KLiO (space group Cmce, #64) by DFT (r2SCAN) => high-frequency dielectric constant 2.84, ε_ion 6.45, index of refraction (n) 1.68, optical birefringence 0.102, R (below E_g) 0.065, electronic polarizability 3.95 Å³ per formula unit
LiMgMnIn13GaAs16 (space group P1, #1) by r²SCAN+rVV10 => shear modulus μ 26 GPa, elastic modulus 67 GPa
Eu2V2O7 (space group C2/m, #12) by DFT (r2SCAN) => N_5d(E_F) of Eu in states/(eV·Eu atom) 0.019, N_4f(E_F) of Eu in states/(eV·Eu atom) 1.45, N_3d(E_F) of V in states/(eV·V atom) 0.18, N_2p(E_F) of O in states/(eV·O atom) 0.021
Sr5CaCu12Si6Se24 (space group C2), (100) surface by DFT (r2SCAN) => surface energy σ 0.68 J/m²